DFT results

[r2SCAN+D3(BJ)] N3Cl (chlorine azide) (#36), at a pressure of 8 GPa: minimum optical phonon frequency ω_min at the Γ point (imaginary modes negative) = 106.7 1/cm
[DFT (r2SCAN)] Cl1 Cs1 F6 (#148): minimum optical phonon frequency ω_min at the Γ point (imaginary modes negative) = 65.97 1/cm, average ε∞ = 2.420, long-wavelength refractive index n∞ averaged over polarisation directions = 1.556, birefringence n∥ − n⊥ relative to the optic axis = 0.016
[DFT (r2SCAN)] Ba4 Ca1 S5 (#139): minimum optical phonon frequency ω_min at the Γ point (imaginary modes negative) = 15.45 1/cm, average ε∞ = 4.425, long-wavelength refractive index n∞ averaged over polarisation directions = 2.104, birefringence n∥ − n⊥ relative to the optic axis = 0.003
[DFT (r2SCAN)] Be1 Hg1 Mg1 S3 (#44), biaxial ε∥ = -1.5%, (001) plane: minimum optical phonon frequency ω_min at the Γ point (imaginary modes negative) = 30.81 1/cm
[DFT-PBEsol] Nb1 Ru2 Ta2 W1 (#65): minimum optical phonon frequency ω_min at the Γ point (imaginary modes negative) = 101.9 1/cm, λe-ph = 0.535, mean free path of electrons at room temperature = 6.754 nm
[rVV10] XeF2 (xenon difluoride) (#139): minimum optical phonon frequency ω_min at the Γ point (imaginary modes negative) = 129.6 1/cm
[HSEsol] Zn3Cd2In2S8 (F222), -3.6% biaxial strain in the (001) plane: minimum optical phonon frequency ω_min at the Γ point (imaginary modes negative) = 36.63 1/cm
[Tersoff (force field)] beta-beryllium oxide, under uniaxial strain of -1% in the [110] direction: minimum optical phonon frequency ω_min at the Γ point (imaginary modes negative) = 201.9 1/cm
[hybrid DFT (HSE06)] A15 Mo3Sn (Pm-3n), +1.6% biaxial strain in the (110) plane, other dimensions held: minimum optical phonon frequency ω_min at the Γ point (imaginary modes negative) = 96.60 1/cm
[rev-vdW-DF2] Cs2 Pd3 Se4 (#69): minimum optical phonon frequency ω_min at the Γ point (imaginary modes negative) = 51.62 1/cm
[DFT-PBEsol] Mg3 O4 Zn1 (#25): minimum optical phonon frequency ω_min at the Γ point (imaginary modes negative) = 90.79 1/cm, κl,avg (300 K) = 25.04 W/m-K, mean phonon thermal conductivity κph at room temperature, excluding phonon-isotope scattering = 25.86 W/m-K
[rigid-ion Morse (force field)] O3 Sr2 Zn1 (#71): minimum optical phonon frequency ω_min at the Γ point (imaginary modes negative) = -192.9 1/cm
[DFT-PBEsol] Ti3Co2Cu (P4/mmm), +1.5% biaxial strain in the (001) plane: minimum optical phonon frequency ω_min at the Γ point (imaginary modes negative) = 76.92 1/cm
[DFT-PBEsol] AlN (aluminum nitride), biaxial ε∥ = -0.75%, (11-20) plane: minimum optical phonon frequency ω_min at the Γ point (imaginary modes negative) = 235.1 1/cm, κl,avg (300 K) = 326.0 W/m-K, κL perpendicular to c at room temperature = 335.5 W/m-K, c-axis lattice thermal conductivity at room temperature = 307.0 W/m-K, mean phonon thermal conductivity κph at room temperature, excluding phonon-isotope scattering = 326.4 W/m-K; vs experiment: unstrained AlN (P63mc): thermal conductivity = 250 W/(m K) (ceramic), thermal conductivity = 170 W/(m K) (packaging material); unstrained AlN (hexagonal, P63mc): thermal conductivity = 285 W/(m K)
[DFT-PBEsol] Al1 In1 O6 W1 (#149): minimum optical phonon frequency ω_min at the Γ point (imaginary modes negative) = 108.7 1/cm, average ε∞ = 5.852, long-wavelength refractive index n∞ averaged over polarisation directions = 2.419, birefringence n∥ − n⊥ relative to the optic axis = 0.187
[GFN1-xTB (tight binding)] Mo3 Se8 W1 (#187), under uniaxial strain of +0.75% in the [11-20] direction (remark: doubtful: it relaxed to a cell whose proportions differ from the given one's by over 8%): minimum optical phonon frequency ω_min at the Γ point (imaginary modes negative) = 11.79 1/cm
[PET-OMAD-S (machine-learned potential)] NbSi4C5 (Imm2): minimum optical phonon frequency ω_min at the Γ point (imaginary modes negative) = 139.3 1/cm
[MACE-MPA-0 (machine-learned potential)] C1 Pd1 Sc3 (#140): minimum optical phonon frequency ω_min at the Γ point (imaginary modes negative) = -61.00 1/cm
[DFT (LDA)] rhombohedral potassium niobate: minimum optical phonon frequency ω_min at the Γ point (imaginary modes negative) = 162.1 1/cm
[DFT (r2SCAN)] Cu1 In1 Mg1 S4 Zn1 (#82), +6.75% [001]/[110] shear strain: minimum optical phonon frequency ω_min at the Γ point (imaginary modes negative) = 84.33 1/cm
[DFT (LDA)] β-indium monoselenide, under uniaxial strain of +1% in the [11-20] direction: minimum optical phonon frequency ω_min at the Γ point (imaginary modes negative) = 15.24 1/cm
[DFT (r2SCAN)] Pb2SnZnSe4 (Pm): minimum optical phonon frequency ω_min at the Γ point (imaginary modes negative) = 16.48 1/cm, average ε∞ = 8.314, long-wavelength refractive index n∞ averaged over polarisation directions = 2.883
[DFT (r2SCAN)] Hf1 O8 Si2 Zr1 (#82): minimum optical phonon frequency ω_min at the Γ point (imaginary modes negative) = 172.6 1/cm, κl,avg (300 K) = 14.13 W/m-K, κL perpendicular to c at room temperature = 15.99 W/m-K, c-axis lattice thermal conductivity at room temperature = 10.41 W/m-K, mean phonon thermal conductivity κph at room temperature, excluding phonon-isotope scattering = 14.28 W/m-K
[MACE-MPA-0 (machine-learned potential)] S5 Se1 Sn6 (#164): minimum optical phonon frequency ω_min at the Γ point (imaginary modes negative) = -30.81 1/cm